Calculated properties

AgNi2S4 in P2/m (at a pressure of 3 GPa) was studied in r2SCAN meta-GGA, where its D(E) averaged from about 0.4 eV below to about 0.4 eV above EF equals 0.337 states/eV per atom.
Within r2SCAN meta-GGA, InGaAlSb3 in Amm2 is found to have a D(E) averaged from about 0.4 eV below to about 0.4 eV above EF of 0.324 states/eV per atom.